DFT results

Calculations on the (0001) surface of 4Hc-TaSe2 in P63mc (ending in Se over Ta) with r2SCAN+rVV10 yield a mean E_surf of 0.19 J/m2, an energy per unit area to cleave the crystal of 24.0 meV Å⁻² and an average of the principal surface stresses (mean of both faces, tension positive) of -0.1 N/m.
Calculations on trigonal V₆C₅(0001) in P3₁12 (terminated by half a layer of C over 3 V) with r2SCAN meta-GGA yield a mean E_surf of 3.38 J/m2 and an average of the principal surface stresses (mean of both faces, tension positive) of 1.4 N/m.